{"compound": "kesterite copper zinc tin sulfide", "method": "PET-OMat-S (machine-learned potential)", "unit cell volume [Å³]": 325.5, "number of formula units Z": 2}
{"compound": "Fe₆As₂P", "space_group": "P6̄", "method": "PBE", "volume of the conventional unit cell [Å³]": 109.1, "number of formula units Z": 1}
{"compound": "PaP₂S₆", "space_group": "R3̄", "method": "r2SCAN", "cell volume (hexagonal axes, Z = 3) [Å³]": 652.3}
{"compound": "BaSrScSbO₆", "space_group": "R3", "method": "r2SCAN", "volume of the conventional unit cell (hexagonal axes) [Å³]": 406.6, "number of formula units Z": 3}
{"compound": "ScNiRh2B2", "space_group": "Cccm", "method": "r2SCAN", "conventional cell volume (Z = 4) [Å³]": 285.0}
{"compound": "Mg₁₄AgAl", "space_group": "P4/mmm", "method": "r2SCAN", "volume of the conventional unit cell (Z = 1) [Å³]": 343.2}
{"compound": "ZrTiN₂Cl₂", "space_group": "Pmm2", "method": "r2SCAN+rVV10", "conventional cell volume [Å³]": 108.8, "number of formula units Z": 1}
{"compound": "TiW", "space_group": "Cmmm", "method": "r2SCAN", "unit cell volume (Z = 2) [Å³]": 64.00, "volume per atom [Å³]": 16.00}
{"compound": "BaCu₂Al₃", "space_group": "P6/mmm", "method": "LDA", "unit cell volume [Å³]": 108.4, "number of formula units Z": 1}
{"compound": "Cr₂Sn₃O₈(P₂O₇)₂", "space_group": "P1̄", "method": "r2SCAN+rVV10", "unit cell volume [Å³]": 415.4, "number of atoms in the cell": 31}
{"compound": "FeIr₂", "space_group": "P3̄m1", "method": "r2SCAN", "unit-cell volume (3 atoms) [Å³]": 40.89}
{"compound": "W₂MoSi₆", "space_group": "Fmmm", "method": "PBEsol", "volume of the conventional unit cell [Å³]": 480.6, "number of atoms in the cell": 36}